Computed values

DFT (r2SCAN) run on Na3Ir(NO2)6 (R-3m) finished: dimensionless Fröhlich coupling strength for electrons = 9.03, Fröhlich α (holes) = 5.82, averaged LO-phonon energy ELO = 39 meV
DFT (r2SCAN) run on monoclinic Ag4CdSi2S7 (Cc) finished: dimensionless Fröhlich coupling strength for electrons = 0.759, electron polaron binding energy = 20 meV, polaron effective mass m*p (electron) = 0.27 m0, Fröhlich α (holes) = 1.84, stabilisation energy of the hole polaron = 50 meV, polaron mass for holes = 1.9 m0
DFT (r2SCAN) run on rhombohedral MgZrO3 (R3c) finished: dimensionless Fröhlich coupling strength for electrons = 3.95, electron polaron binding energy = 349 meV, averaged LO-phonon energy ELO = 83 meV
DFT (r2SCAN) run on cubic Ge3As4 (P-43m) finished: dimensionless Fröhlich coupling strength for electrons = 0.047, electron polaron binding energy = 1.4 meV, polaron effective mass m*p (electron) = 0.30 m0, Fröhlich α (holes) = 0.055, stabilisation energy of the hole polaron = 1.6 meV, polaron mass for holes = 0.34 m0
DFT (r2SCAN) run on rhombohedral LuBiO3 (R3c) finished: dimensionless Fröhlich coupling strength for electrons = 2.28, electron polaron binding energy = 133 meV, polaron effective mass m*p (electron) = 1.2 m0, averaged LO-phonon energy ELO = 56 meV
r2SCAN+rVV10 and r2SCAN run on triclinic AgBiP2S6 (P-1) finished: dimensionless Fröhlich coupling strength for electrons = 1.54, electron polaron binding energy = 32 meV, polaron effective mass m*p (electron) = 0.56 m0, averaged LO-phonon energy ELO = 20 meV
DFT (r2SCAN) run on monoclinic Mg2CdO3 (Cc) finished: dimensionless Fröhlich coupling strength for electrons = 1.11, electron polaron binding energy = 80 meV, polaron effective mass m*p (electron) = 0.39 m0, Fröhlich α (holes) = 4.66, stabilisation energy of the hole polaron = 356 meV, averaged LO-phonon energy ELO = 71 meV
r2SCAN+rVV10 and r2SCAN run on monoclinic BaGeSiS4 (P21/m) finished: dimensionless Fröhlich coupling strength for electrons = 2.27, electron polaron binding energy = 64 meV, polaron effective mass m*p (electron) = 1.5 m0, averaged LO-phonon energy ELO = 27 meV
DFT (r2SCAN) run on BaMg2O3 (Immm) finished: dimensionless Fröhlich coupling strength for electrons = 2.64, electron polaron binding energy = 154 meV, polaron effective mass m*p (electron) = 0.99 m0, Fröhlich α (holes) = 3.81, stabilisation energy of the hole polaron = 224 meV, polaron mass for holes = 3.2 m0
DFT (r2SCAN) run on rhombohedral Sr3Lu4O9 (R3) finished: dimensionless Fröhlich coupling strength for electrons = 2.09, electron polaron binding energy = 126 meV, polaron effective mass m*p (electron) = 0.64 m0, Fröhlich α (holes) = 4.82, stabilisation energy of the hole polaron = 307 meV, averaged LO-phonon energy ELO = 59 meV
DFT (r2SCAN) run on trigonal K2Ga2O(BO3)2 (P321) finished: dimensionless Fröhlich coupling strength for electrons = 3.63, electron polaron binding energy = 164 meV, polaron effective mass m*p (electron) = 1.2 m0, Fröhlich α (holes) = 11.3, averaged LO-phonon energy ELO = 43 meV
r2SCAN+rVV10 and r2SCAN run on rhombohedral Sn3TeS8 (R-3m) finished: dimensionless Fröhlich coupling strength for electrons = 1.08, electron polaron binding energy = 33 meV, polaron effective mass m*p (electron) = 0.52 m0, averaged LO-phonon energy ELO = 31 meV
r2SCAN+rVV10 and r2SCAN run on orthorhombic Ba2YInS5 (Cmc21) finished: dimensionless Fröhlich coupling strength for electrons = 1.34, electron polaron binding energy = 43 meV, polaron effective mass m*p (electron) = 0.42 m0, Fröhlich α (holes) = 2.44, stabilisation energy of the hole polaron = 81 meV, polaron mass for holes = 2.1 m0
DFT (r2SCAN) run on 2H delafossite AgAlO2 finished: dimensionless Fröhlich coupling strength for electrons = 1.04, electron polaron binding energy = 69 meV, polaron effective mass m*p (electron) = 0.64 m0, Fröhlich α (holes) = 2.57, stabilisation energy of the hole polaron = 177 meV, polaron mass for holes = 4.4 m0
DFT (r2SCAN) run on orthorhombic CaYCuTe2S (Cmcm) finished: dimensionless Fröhlich coupling strength for electrons = 1.05, electron polaron binding energy = 28 meV, polaron effective mass m*p (electron) = 0.64 m0, Fröhlich α (holes) = 0.998, stabilisation energy of the hole polaron = 27 meV, polaron mass for holes = 0.58 m0
DFT (r2SCAN) run on SnIrSe (P21/c) finished: dimensionless Fröhlich coupling strength for electrons = 0.585, electron polaron binding energy = 14 meV, polaron effective mass m*p (electron) = 2.3 m0, Fröhlich α (holes) = 0.240, stabilisation energy of the hole polaron = 5.7 meV, polaron mass for holes = 0.37 m0